DFT (r2SCAN) gives Ti3Rh6Fe2Co in C2/m (remark: doubtful) an average volume per atom of 13.8 A^3/atom.
DFT (r2SCAN) predicts that CaNi4Sn2 in I4/mcm has an average volume per atom of 16.3 A^3/atom.